Simulation summary

Crystal; Symmetry; Method; Result
IrBS3; P-31m; DFT (r2SCAN); "density 6.00 g/cm³; cohesive energy 4.89 eV/atom; states at Fermi level 0.182 per eV per atom"
KNi2AsO6; P312; r2SCAN+U; "density 4.08 g/cm³; energy above competing phases 53 meV/atom"
PaCI; Pmmn; r2SCAN+rVV10; "density 7.21 g/cm³; energy above competing phases 66 meV/atom; cohesive energy 6.16 eV/atom"
KCo4Se4; Cmmm; DFT (r2SCAN); "density 4.76 g/cm³; cohesive energy 3.77 eV/atom; states at Fermi level 0.395 per eV per atom"
TlNbS2; P63/mmc; DFT (r2SCAN); "density 7.21 g/cm³; cohesive energy 4.65 eV/atom; states at Fermi level 0.40 per eV per atom"
La2BrCl5; Pm; r2SCAN+rVV10; "density 4.11 g/cm³; energy above competing phases 4 meV/atom; cohesive energy 4.84 eV/atom"
Li2HgCl4; I-42m; DFT (LDA); density 3.84 g/cm³
KSm2CuSe4; Cmcm; DFT (r2SCAN); "density 5.59 g/cm³; energy above competing phases -19 meV/atom"
NaVO2; R-3m; r2SCAN+U+rVV10; density 4.25 g/cm³
pseudobrookite Sc2TiO5; -; DFT (r2SCAN); "density 3.62 g/cm³; cohesive energy 7.02 eV/atom"
TaNbS4; P-3m1; DFT (r2SCAN); "density 5.46 g/cm³; energy above competing phases 37 meV/atom; cohesive energy 5.54 eV/atom; states at Fermi level 0.59 per eV per atom"
TmAsS; Pnma; DFT (r2SCAN); "density 7.68 g/cm³; energy above competing phases -39 meV/atom; states at Fermi level 0.01 per eV per atom"
Mg3N; P6322; DFT-PBEsol; "density 2.244 g/cm³; mean distance to the nearest neighbour 2.170 Å; lattice constant a 5.390 Å; lattice constant c 5.113 Å; mean distance from the Mg site to its 2 nearest neighbours 2.170 Å"
NaAgSn2Te3; R3m; r2SCAN+rVV10; "density 5.98 g/cm³; energy above competing phases 75 meV/atom; cohesive energy 3.04 eV/atom"
PbBiO2F; Pnma; r2SCAN+rVV10; "density 8.98 g/cm³; cohesive energy 4.14 eV/atom"
BaBeNH; Pmc21; DFT-PBE; "density 4.15 g/cm³; energy above competing phases 125 meV/atom; cohesive energy 3.96 eV/atom; states at Fermi level 0.03 per eV per atom"
Zn5Sb2Br4; P321; r2SCAN+rVV10; "density 3.85 g/cm³; cohesive energy 2.26 eV/atom"
Na2NiPdF6; P21/c; r2SCAN+U; "density 4.54 g/cm³; energy above competing phases 22 meV/atom"
AuSe6Br2; P-1; rev-vdW-DF2; "density 5.79 g/cm³; energy above competing phases 48 meV/atom; states at Fermi level 0.53 per eV per atom"
NaNbSiO5; Cc; DFT (r2SCAN); "density 3.80 g/cm³; energy above competing phases -11 meV/atom; cohesive energy 6.15 eV/atom"
Li5MgGe2; Pmmn; DFT-PBE; "density 2.38 g/cm³; energy above competing phases 37 meV/atom; cohesive energy 2.44 eV/atom; states at Fermi level 0.33 per eV per atom"
Mg2RhAs; F-43m; DFT-PBEsol; "density 5.90 g/cm³; states at Fermi level 0.26 per eV per atom"
KPb3; Pm-3m; DFT (r2SCAN); "density 8.61 g/cm³; energy above competing phases 103 meV/atom; cohesive energy 2.45 eV/atom; states at Fermi level 0.75 per eV per atom"
BeIn2S4; Fd-3m; DFT-PBE; "density 4.30 g/cm³; energy above competing phases 105 meV/atom; cohesive energy 3.54 eV/atom"